We ran DFT-r2SCAN on Cu3Ag2Al8 (space group Cmmm) and found that its avg. Bader charge (Cu) is -2.04 e, its avg. Bader charge (Ag) is -2.64 e and its avg. Bader charge (Al) is 1.42 e.
We ran r2SCAN+rVV10 on orthorhombic In1 P9 Sr11 (space group Iba2, no. 45) and found that its avg. Bader charge (Sr) is 1.39 e, its avg. Bader charge (In) is 0.58 e and its avg. Bader charge (P) is -1.76 e.
We ran r2SCAN+U on monoclinic Ba1 F2 Mn1 O4 P1 (space group P21/c, no. 14) and found that its avg. Bader charge (Ba) is 1.72 e, its avg. Bader charge (Mn) is 1.99 e, its avg. Bader charge (P) is 3.87 e, its avg. Bader charge (O) is -1.51 e and its avg. Bader charge (F) is -0.77 e.
We ran r2SCAN+rVV10 on rhombohedral Ba1 Bi2 Na4 (space group R-3m, no. 166) and found that its avg. Bader charge (Na) is 0.76 e, its avg. Bader charge (Ba) is 1.26 e and its avg. Bader charge (Bi) is -2.15 e.
We ran DFT-r2SCAN on monoclinic Ge1 N2 Sr1 (space group C2/c, no. 15) and found that its avg. Bader charge (Sr) is 1.52 e, its avg. Bader charge (Ge) is 1.95 e and its avg. Bader charge (N) is -1.74 e.
When monoclinic O9 Pu2 Rb3 Sr1 (space group Cm, no. 8) is calculated with r2SCAN+U, the avg. Bader charge (Rb) is 0.86 e, the avg. Bader charge (Sr) is 1.64 e, the avg. Bader charge (Pu) is 2.70 e and the avg. Bader charge (O) is -1.07 e.
We ran DFT-r2SCAN on hexagonal Al3 Au1 Ge2 Sc3 (space group P-62m, no. 189) and found that its avg. Bader charge (Sc) is 1.49 e, its avg. Bader charge (Au) is -3.58 e, its avg. Bader charge (Al) is 1.34 e and its avg. Bader charge (Ge) is -2.45 e.
When monoclinic As2 Ga2 Mg1 (space group P2/m, no. 10) is calculated with DFT-r2SCAN, the avg. Bader charge (Mg) is 1.64 e, the avg. Bader charge (Ga) is 0.54 e and the avg. Bader charge (As) is -1.35 e.
We ran DFT-r2SCAN on tetragonal As3 Mg1 Pd4 Sr2 (space group P-4m2, no. 115) and found that its avg. Bader charge (Sr) is 1.41 e, its avg. Bader charge (Mg) is 1.53 e, its avg. Bader charge (Pd) is -0.67 e and its avg. Bader charge (As) is -0.55 e.
We ran DFT-r2SCAN on rhombohedral Au1 Mn2 Pt1 Sb2 (space group R3m, no. 160) and found that its avg. Bader charge (Mn) is 0.98 e, its avg. Bader charge (Pt) is -1.33 e, its avg. Bader charge (Au) is -1.09 e and its avg. Bader charge (Sb) is 0.23 e.
We ran DFT-r2SCAN on cubic Pd1 Pt1 Ti1 Zn1 (space group F-43m, no. 216) and found that its avg. Bader charge (Ti) is 1.60 e, its avg. Bader charge (Pd) is -0.68 e, its avg. Bader charge (Pt) is -1.33 e and its avg. Bader charge (Zn) is 0.42 e.
When hexagonal Gd1 Hg3 (space group P63/mmc, no. 194) is calculated with DFT-r2SCAN, the avg. Bader charge (Gd) is 1.59 e and the avg. Bader charge (Hg) is -0.53 e.
We ran r2SCAN+rVV10 on Rb3VTeSe3 (space group R3m) and found that its avg. Bader charge (Rb) is 0.80 e, its avg. Bader charge (V) is 1.41 e, its avg. Bader charge (Te) is -1.00 e and its avg. Bader charge (Se) is -0.93 e.
When tetragonal Co4 Ir1 Ti5 (space group P4/mmm, no. 123) is calculated with DFT-r2SCAN, the avg. Bader charge (Ti) is 1.36 e, the avg. Bader charge (Co) is -1.28 e and the avg. Bader charge (Ir) is -1.69 e.
When cubic Cd3 Y1 (space group Fm-3m, no. 225) is calculated with DFT-r2SCAN, the avg. Bader charge (Y) is 1.50 e and the avg. Bader charge (Cd) is -0.50 e.
When rhombohedral O4 U1 Y1 (space group R-3m, no. 166) is calculated with r2SCAN+U, the avg. Bader charge (Y) is 2.28 e, the avg. Bader charge (U) is 2.87 e and the avg. Bader charge (O) is -1.29 e.